First-principles data

When CaNi₄O₈ [R-3m] is calculated with HSE06 hybrid DFT (remark: other calculations of this phase find no net moment), the magnetic moment is 2.00 μB/formula unit. When Fe5Ni3Pt2 [R-3m] is calculated with RPBE (remark: another spin order may be lower), the total spin moment per formula unit is 17.60 μB. We ran r2SCAN meta-GGA on C₂MgN₂TiZr₂ [R-3m] and found that its total spin moment is 0.00 μB per formula unit. When LiO₄ScZr [Pmc2₁] is calculated with r2SCAN meta-GGA, the total spin moment is 0.00 μB per formula unit. When I₄Te₃Zn₂ [P-3m1] is calculated with r2SCAN+D4, the magnetic moment is 0.00 μB per formula unit. When Ni₃O₄Zn [R-3m] is calculated with mBJ, the net magnetic moment is 0.00 μB/formula unit. When MnCuGe [F-43m] is calculated with GGA-PBE, the net magnetic moment is 3.94 μB per formula unit. We ran GGA-PBEsol on Al₂Co₂FePtTi₂ [P-4m2] (remark: another spin order may be lower) and found that its magnetic moment is 0.93 μB per formula unit. We ran r2SCAN meta-GGA on BY₄ [P2/m] (remark: the magnetic order is undecided) and found that its net moment per formula unit is 1.83 μB. We ran HSE06 hybrid DFT on Ag₂AsCuS₄ [I-4] and found that its net magnetic moment is 0.00 μB/formula unit. We ran r2SCAN meta-GGA on SrGa2N2 [R-3m] and found that its total spin moment per formula unit is 0.00 μB. When thulium pyrogermanate [C2/m] is calculated with r2SCAN meta-GGA (remark: 4f moments left out), the magnetic moment is 0.00 μB per formula unit. When Ba₂N₂Zn [I4/mmm] is calculated with rev-vdW-DF2, the total spin moment is 0.00 μB/formula unit. We ran HSE06 hybrid DFT on Be₂N₂O₇ [Pa-3] and found that its total spin moment is 0.00 μB/formula unit. When Al₂LaO₆Y [Pmn2₁] is calculated with GGA-PBE, the total magnetic moment is 0.00 μB/formula unit. We ran r2SCAN+rVV10 on alpha-tin monosulfide and found that its magnetic moment per formula unit is 0.00 μB.